Simulation summary

According to r²SCAN+U, majindeite (Mg2Mo3O8) has a percent expansion of the a axis for 1% volume expansion of 0.25 and a linear strain along c (%) per 1% increase in volume of 0.50.

At the r²SCAN+rVV10 level, InAsTe3 [P21/m] shows a percent expansion of the a axis for 1% volume expansion of 0.22, a Δb/b (%) per 1% ΔV/V of 0.14 and a linear strain along c (%) per 1% increase in volume of 0.64.

At the r2SCAN level, tetragonal Ag2BaGe2 [I4/mmm] shows a percent expansion of the a axis for 1% volume expansion of 0.37 and a linear strain along c (%) per 1% increase in volume of 0.27.

According to r2SCAN, hexagonal Eu2PdSi3 [P6/mmm] has a percent expansion of the a axis for 1% volume expansion of 0.21 and a linear strain along c (%) per 1% increase in volume of 0.58.

At the r2SCAN level, ilmenite-type LN [R-3] shows a percent expansion of the a axis for 1% volume expansion of 0.22 and a linear strain along c (%) per 1% increase in volume of 0.57.

At the r²SCAN+rVV10 level, Ag2CdSiSe4 [I-42m] shows a percent expansion of the a axis for 1% volume expansion of 0.34 and a linear strain along c (%) per 1% increase in volume of 0.32.

At the r2SCAN level, hexagonal holmium(III) hydroxide shows a percent expansion of the a axis for 1% volume expansion of 0.44 and a linear strain along c (%) per 1% increase in volume of 0.12.

At the r²SCAN+rVV10 level, BiSb3Te6 [R-3m] shows a percent expansion of the a axis for 1% volume expansion of 0.17 and a linear strain along c (%) per 1% increase in volume of 0.67.

According to r2SCAN, hexagonal Ir3O12Sr5 [P-62m] has a percent expansion of the a axis for 1% volume expansion of 0.37 and a linear strain along c (%) per 1% increase in volume of 0.25.

At the r²SCAN+rVV10 level, monoclinic In2SSe2 [C2/m] shows a percent expansion of the a axis for 1% volume expansion of 0.67, a Δb/b (%) per 1% ΔV/V of 0.11 and a linear strain along c (%) per 1% increase in volume of 0.23.

According to r²SCAN+rVV10, hexagonal BiCuSr [P63/mmc] has a percent expansion of the a axis for 1% volume expansion of 0.21 and a linear strain along c (%) per 1% increase in volume of 0.57.

According to r²SCAN+rVV10, In2TeSe [P-6m2] has a percent expansion of the a axis for 1% volume expansion of 0.19 and a linear strain along c (%) per 1% increase in volume of 0.62.

According to r2SCAN, rhombohedral AgAsS2 [R-3] has a percent expansion of the a axis for 1% volume expansion of 0.02 and a linear strain along c (%) per 1% increase in volume of 0.95.

According to r2SCAN, rhombohedral Hf2N2Zr [R-3m] has a percent expansion of the a axis for 1% volume expansion of 0.34 and a linear strain along c (%) per 1% increase in volume of 0.33.

According to r2SCAN, tetragonal B2Fe4MnSi [I4/mcm] has a percent expansion of the a axis for 1% volume expansion of 0.34 and a linear strain along c (%) per 1% increase in volume of 0.33.

At the r²SCAN+U level, ilmenite-type MnNiO3 [R-3] shows a percent expansion of the a axis for 1% volume expansion of 0.30 and a linear strain along c (%) per 1% increase in volume of 0.41.

At the r2SCAN level, monoclinic lanthanum scandium borate [C2/c] shows a percent expansion of the a axis for 1% volume expansion of 0.54, a Δb/b (%) per 1% ΔV/V of 0.08 and a linear strain along c (%) per 1% increase in volume of 0.46.

At the r2SCAN level, 6H-perovskite Ba3O9Ru2Y shows a percent expansion of the a axis for 1% volume expansion of 0.35 and a linear strain along c (%) per 1% increase in volume of 0.30.

According to r2SCAN, orthorhombic calcium fluoride [Pnma] has a percent expansion of the a axis for 1% volume expansion of 0.31, a Δb/b (%) per 1% ΔV/V of 0.42 and a linear strain along c (%) per 1% increase in volume of 0.27.

According to r²SCAN+U, BiCrTeO6 [P-31c] has a percent expansion of the a axis for 1% volume expansion of 0.22 and a linear strain along c (%) per 1% increase in volume of 0.56.

According to r2SCAN, orthorhombic strontium stannate [Pnma] has a percent expansion of the a axis for 1% volume expansion of 0.36, a Δb/b (%) per 1% ΔV/V of 0.33 and a linear strain along c (%) per 1% increase in volume of 0.31.

At the r2SCAN level, rhombohedral Al8C7Zr [R-3m] shows a percent expansion of the a axis for 1% volume expansion of 0.33 and a linear strain along c (%) per 1% increase in volume of 0.35.

According to r2SCAN, Ba2SrTeO6 [R-3] has a percent expansion of the a axis for 1% volume expansion of 0.32 and a linear strain along c (%) per 1% increase in volume of 0.37.

According to r²SCAN+U, CrVO4-type VPO4 [Cmcm] has a percent expansion of the a axis for 1% volume expansion of 0.05, a Δb/b (%) per 1% ΔV/V of 0.42 and a linear strain along c (%) per 1% increase in volume of 0.52.

According to r2SCAN, orthorhombic BiCCaFO4 [Pcca] has a percent expansion of the a axis for 1% volume expansion of 0.30, a Δb/b (%) per 1% ΔV/V of 0.39 and a linear strain along c (%) per 1% increase in volume of 0.31.

At the r2SCAN level, θ-Ni2Si [P63/mmc] shows a percent expansion of the a axis for 1% volume expansion of 0.28 and a linear strain along c (%) per 1% increase in volume of 0.43.

According to r2SCAN, tetragonal Hg2P4SiSn [I-4] has a percent expansion of the a axis for 1% volume expansion of 0.34 and a linear strain along c (%) per 1% increase in volume of 0.33.

According to r2SCAN, monoclinic ErFNaO4P [C2/m] has a percent expansion of the a axis for 1% volume expansion of 0.34, a Δb/b (%) per 1% ΔV/V of 0.31 and a linear strain along c (%) per 1% increase in volume of 0.35.

At the r²SCAN+rVV10 level, triclinic Li2C6H4O8S2·2H2O [P-1] shows a percent expansion of the a axis for 1% volume expansion of 0.41, a Δb/b (%) per 1% ΔV/V of 0.27 and a linear strain along c (%) per 1% increase in volume of 0.24.

At the r²SCAN+rVV10 level, 3R-molybdenum(IV) sulfide shows a percent expansion of the a axis for 1% volume expansion of 0.09 and a linear strain along c (%) per 1% increase in volume of 0.83.

At the r²SCAN+U level, Sr2YFe3O8 [P4/mmm] shows a percent expansion of the a axis for 1% volume expansion of 0.24 and a linear strain along c (%) per 1% increase in volume of 0.53.

According to r2SCAN, tetragonal Rh4Sc5Si10 [P4/mbm] has a percent expansion of the a axis for 1% volume expansion of 0.31 and a linear strain along c (%) per 1% increase in volume of 0.39.